DFT results

According to PET-MAD-S 1.6 (machine-learned potential), Sn2GeSi2 in R-3m (+1.6% biaxial strain in the (0001) plane, other dimensions held) (remark: without LO-TO splitting) has a highest phonon wavenumber at q = 0 (without LO–TO splitting) of 393 cm^-1. According to r2SCAN, CaMgGa4 intermetallic in Immm, no. 71 has an average Ca Bader charge of 1.33 e, an average Mg Bader charge of 1.55 e and an average Ga Bader charge of -0.72 e. At the r²SCAN+U level, a neutral O vacancy in Mg4Mo3O12 in Pnma (site 8d at 0.02 0.62 0.28, O-rich) shows a defect formation enthalpy ΔHf of 4.5 eV. According to HSE06, LiFeAlH6 in P31c has a calculated bandgap energy of 3.5 eV. At the HSE06 level, vanadium on the indium site in strontium indium phosphide Sr3In2P4 in Pnnm, no. 58 shows a (+/0) thermodynamic transition level above the valence band edge of 0.28 eV, a (+/0) thermodynamic transition level below the conduction band edge of 1.05 eV, a (0/-) thermodynamic transition level above the valence band edge of 1.17 eV and a (0/-) thermodynamic transition level below the conduction band edge of 0.16 eV. At the r2SCAN level, the calcium platinum silicide Ca2PtSi3 in Fmmm, no. 69 shows a ΔHf of -0.8 eV per atom. At the r²SCAN+rVV10 level, Li2Hf(OH)6 in R-3, no. 148 shows an electron effective mass in the ab plane of 0.54 m_e and a c-axis electron effective mass of 0.58 m_e. At the r2SCAN level, AlGa2PAs2 in I-4m2, no. 119 (+2% strain applied along the [100] axis) shows a calculated bandgap energy of 1.6 eV. According to r²SCAN+U, V2O(BO3) in P2_1/c, no. 14 has a density of states at the Fermi level of 0.36 per eV per atom. According to r2SCAN, the hafnium indium phosphide Hf2InP in R-3m, no. 166 has a total DOS at the Fermi energy calculated with SOC of 0.28 per eV per atom. According to r²SCAN shifted to the HSE06 gap, Cu3SbSe3 in Pnma has an index of refraction for a-polarized light (589 nm) of 3.97, a refractive index for 589 nm light polarised parallel to the b-axis of 4.29 and a c-axis refractive index at 589 nm of 4.60. According to HSEsol, the silver aluminum telluride AgAlTe2 in I-42d, no. 122 has a ΔHf of -0.5 eV per atom. According to HSE06 + spin-orbit coupling, electrons in BiAsO4 in I41/a has a highest power factor normalised by the relaxation time at 300 K of 14 ×10¹⁰ W/(m K² s), a highest power factor normalised by the relaxation time at 600 K of 33 ×10¹⁰ W/(m K² s) and a highest power factor normalised by the relaxation time at 900 K of 46 ×10¹⁰ W/(m K² s). At the r2SCAN level, BaSrGa4 intermetallic in Immm, no. 71 shows an elastic modulus c44 of 27.1 GPa, an elastic modulus c55 of 26.5 GPa and an elastic modulus c66 of 38.9 GPa. According to r2SCAN, Sc6NiIn2 in P-62m has an unscreened Drude plasma energy of 2.95 eV, a smallest eigenvalue of the unscreened plasma frequency tensor of 1.56 eV, a lowest plasmon energy ħω_pl of 13.09 eV, a plasmonic FOM (−Re ε/Im ε) at 633 nm of 0.05, an absorptance averaged over the solar spectrum in the opaque limit of 49 % and a luminous transmittance T_lum for a 10 nm thin film of 34 %. At the r2SCAN level, the palladium zinc antimonide Pd15Zn4Sb in P4/mmm, no. 123 shows an antimony electric field gradient (Vzz) of 1.90 ×10²¹ V/m², an asymmetry parameter of the electric field gradient at Sb of 0.00, a Sb quadrupolar coupling magnitude of 24.9 MHz and a highest ν_NQR(Sb) of 7.48 MHz.